Calculated properties

silver hexafluorotitanate (Ag2TiF6) (P-31m, no. 162) was studied in r²SCAN, where its nearest neighbours (Ti–F) equals 1.88 Å and its nearest neighbours (Ag–F) equals 2.44 Å.

Within r²SCAN, Sc4SbS3 (P63/mmc) is found to have a nearest neighbours (Sc–S) of 2.61 Å and a nearest neighbours (Sc–Sb) of 2.89 Å.

Within r²SCAN, TiNiPdAu (I-4m2) is found to have a nearest neighbours (Ni–Au) of 2.73 Å, a nearest neighbours (Ti–Ni) of 2.73 Å and a nearest neighbours (Ti–Pd) of 2.73 Å.

C6H8AgBF4N4 (P-1, no. 2) was studied in r²SCAN+rVV10, where its nearest neighbours (N–H) equals 1.01 Å, its nearest neighbours (C–H) equals 1.08 Å, its nearest neighbours (C–N) equals 1.34 Å, its nearest neighbours (B–F) equals 1.39 Å and its nearest neighbours (Ag–N) equals 2.12 Å.

CdPd3 (I4/mmm, no. 139) was studied in r²SCAN, where its nearest neighbours (Pd–Cd) equals 2.82 Å and its nearest neighbours (Pd–Pd) equals 2.82 Å.

F9Se2Tl (P-1, no. 2) was studied in r²SCAN+rVV10, where its nearest neighbours (Se–F) equals 1.72 Å and its nearest neighbours (Tl–F) equals 2.79 Å.

Within r²SCAN+rVV10, NiPS (Pbcn, no. 60) is found to have a nearest neighbours (P–S) of 2.14 Å and a nearest neighbours (Ni–P) of 2.16 Å.

Within r²SCAN+rVV10, C8H22N8NiO10 (P-1) is found to have a nearest neighbours (O–H) of 0.99 Å, a nearest neighbours (N–H) of 1.01 Å, a nearest neighbours (C–H) of 1.09 Å, a nearest neighbours (C–O) of 1.26 Å, a nearest neighbours (C–N) of 1.32 Å and a nearest neighbours (Ni–O) of 2.01 Å.

Within r²SCAN+rVV10, AlH4 (P-31m, no. 162) is found to have a nearest neighbours (H–H) of 0.74 Å and a nearest neighbours (Al–H) of 1.74 Å.

Within r²SCAN, Au3K7O2 (I4/mmm, no. 139) is found to have a nearest neighbours (K–O) of 2.55 Å and a nearest neighbours (K–Au) of 3.36 Å.

Within r²SCAN+rVV10, Cl3H4InN (P1, no. 1) is found to have a nearest neighbours (N–H) of 1.02 Å, a nearest neighbours (H–Cl) of 2.22 Å and a nearest neighbours (In–Cl) of 2.46 Å.

AlCo2Ta (P4/mmm, no. 123) was studied in r²SCAN, where its nearest neighbours (Co–Al) equals 2.56 Å and its nearest neighbours (Co–Ta) equals 2.59 Å.

Li4O5U (I4/m, no. 87) was studied in r²SCAN, where its nearest neighbours (Li–O) equals 2.02 Å and its nearest neighbours (U–O) equals 2.02 Å.

spinel CdSe4Y2 (Fd-3m, no. 227) was studied in r²SCAN+rVV10, where its nearest neighbours (Cd–Se) equals 2.65 Å and its nearest neighbours (Y–Se) equals 2.85 Å.

Within r²SCAN, silica (SiO2) (P6322, no. 182) is found to have a nearest neighbours (Si–O) of 1.60 Å.

Within r²SCAN+rVV10, Cl12Cu5Pd (P-1, no. 2) is found to have a nearest neighbours (Cu–Cl) of 2.26 Å and a nearest neighbours (Pd–Cl) of 2.31 Å.

InMg7 (P-6m2, no. 187) was studied in r²SCAN, where its nearest neighbours (Mg–Mg) equals 3.15 Å and its nearest neighbours (Mg–In) equals 3.16 Å.

Within r²SCAN, MgZn2TeO6 (C2/c) is found to have a nearest neighbours (Te–O) of 1.90 Å, a nearest neighbours (Zn–O) of 1.92 Å and a nearest neighbours (Mg–O) of 1.99 Å.

Within r²SCAN, PbFCl-type EuOCl (P4/nmm) is found to have a nearest neighbours (Eu–O) of 2.30 Å and a nearest neighbours (Eu–Cl) of 3.08 Å.

Ag2Cl6LaTl (R3, no. 146) was studied in r²SCAN+rVV10, where its nearest neighbours (Ag–Cl) equals 2.69 Å, its nearest neighbours (La–Cl) equals 2.81 Å and its nearest neighbours (Tl–Cl) equals 3.10 Å.

Within r²SCAN+rVV10, BaTeO3 (P21/c) is found to have a nearest neighbours (Te–O) of 1.88 Å and a nearest neighbours (Ba–O) of 2.65 Å.

Within r²SCAN+rVV10, CdCl2I2Rb2 (Ama2, no. 40) is found to have a nearest neighbours (Cd–Cl) of 2.48 Å, a nearest neighbours (Cd–I) of 2.78 Å and a nearest neighbours (Rb–Cl) of 3.21 Å.

Within r²SCAN+rVV10, SScSeTl (R3m, no. 160) is found to have a nearest neighbours (Sc–S) of 2.60 Å, a nearest neighbours (Sc–Se) of 2.72 Å and a nearest neighbours (Tl–Se) of 3.19 Å.

Within r²SCAN+rVV10, ordered Na0.5Li0.5SnBr3 (R3, no. 146) is found to have a nearest neighbours (Li–Br) of 2.69 Å, a nearest neighbours (Sn–Br) of 2.82 Å and a nearest neighbours (Na–Br) of 2.84 Å.

Within r²SCAN+rVV10, Cs4KBr5 (I4/mmm) is found to have a nearest neighbours (K–Br) of 3.33 Å and a nearest neighbours (Cs–Br) of 3.49 Å.

InLa5 (P-62m, no. 189) was studied in r²SCAN, where its nearest neighbours (La–La) equals 3.32 Å and its nearest neighbours (La–In) equals 3.51 Å.

Within r²SCAN+U, CuO5PdSr2 (Cmc21, no. 36) is found to have a nearest neighbours (Cu–O) of 1.82 Å, a nearest neighbours (Pd–O) of 2.00 Å and a nearest neighbours (Sr–O) of 2.50 Å.

Within r²SCAN, Sr2AuO2Cl (R-3m) is found to have a nearest neighbours (Au–O) of 2.01 Å, a nearest neighbours (Sr–O) of 2.40 Å and a nearest neighbours (Sr–Cl) of 3.15 Å.

Li2BeSiO4 (C2221) was studied in r²SCAN, where its nearest neighbours (Be–O) equals 1.63 Å, its nearest neighbours (Si–O) equals 1.63 Å and its nearest neighbours (Li–O) equals 1.92 Å.

C10H9ClN2O (P-1, no. 2) was studied in r²SCAN+rVV10, where its nearest neighbours (H–N) equals 1.05 Å, its nearest neighbours (C–H) equals 1.07 Å, its nearest neighbours (C–O) equals 1.25 Å, its nearest neighbours (C–N) equals 1.36 Å, its nearest neighbours (C–C) equals 1.37 Å and its nearest neighbours (N–N) equals 1.38 Å.

Ca6In2N (Fm-3m, no. 225) was studied in r²SCAN, where its nearest neighbours (Ca–N) equals 2.38 Å and its nearest neighbours (Ca–In) equals 3.55 Å.

Within r²SCAN+U, Li2MgNiF6 (R3) is found to have a nearest neighbours (Li–F) of 1.91 Å, a nearest neighbours (Mg–F) of 1.96 Å and a nearest neighbours (Ni–F) of 2.00 Å.